{"compound": "Au4GaSn5", "space_group": "Immm", "method": "r2SCAN meta-GGA", "ε′(633 nm)": -20, "ε2 at 633 nm": 20}
{"compound": "Ag2CdSiSe2S2", "space_group": "C2", "method": "r2SCAN meta-GGA", "average volume per atom [Å^3/atom]": 23.9}
{"compound": "Nb4W5", "space_group": "I4/mmm", "system": "+3.6% strain along [110], no Poisson relaxation", "method": "HSE06 hybrid DFT", "calculated band gap [eV]": 0.00}
{"compound": "Pd2Si", "space_group": "Pnma", "method": "r2SCAN meta-GGA", "silicon electric field gradient (Vzz) [×10²¹ V/m²]": -1.50, "electric field gradient asymmetry η at the silicon nucleus": 0.29}
{"compound": "Ba2PdAmO6", "space_group": "Fm-3m", "method": "r2SCAN meta-GGA", "nearest-neighbour Pd–O distance [Å]": 2.03, "nearest-neighbour Am–O distance [Å]": 2.15, "nearest-neighbour Ba–O distance [Å]": 2.96}
{"compound": "rubidium monophosphide", "space_group": "Pnma", "method": "HSE06 hybrid DFT", "calculated band gap [eV]": 0.00}
{"compound": "amorphous Al75Ge20Zr5 oxide", "method": "r²SCAN+rVV10", "remark": "a learned potential made the glass", "mass per unit volume [g/cm3]": 3.68}
{"compound": "CaMnFeC2", "space_group": "I-4m2", "method": "r2SCAN meta-GGA", "second-order elastic constant C11 [GPa]": 237, "second-order elastic constant C12 [GPa]": 46.7, "second-order elastic constant C13 [GPa]": 87.4, "second-order elastic constant C33 [GPa]": 163, "second-order elastic constant C44 [GPa]": 27.3, "second-order elastic constant C66 [GPa]": 148}
{"compound": "P-4m2 InGaAs2(100) [zincblende (110)]/I-43d Th3P4(110)", "method": "r²SCAN+rVV10", "work of separation W_sep [J/m^2]": 1.30, "closest atomic contact across the interface [Å]": 2.30, "interfacial dipole energy [eV]": 0.42}
{"compound": "C8H16Cu4I4S4", "space_group": "P4/n", "method": "r²SCAN+rVV10 shifted to the HSE06 gap", "n(E ⊥ c) at 589 nm": 2.14, "refractive index along the c axis at 589 nm": 2.04}
{"compound": "4H-zinc sulfide", "system": "+1.6% strain along [0001], no Poisson relaxation", "method": "PET-OMAD-S (machine-learned potential)", "elastic strain energy [meV per atom]": 2.149, "longitudinal stress in uniaxial tension (+) or compression (−) [GPa]": 2.226}
{"compound": "CaAg2SiS4", "space_group": "I222", "method": "r2SCAN meta-GGA", "effective mass of electrons [m0]": 0.29}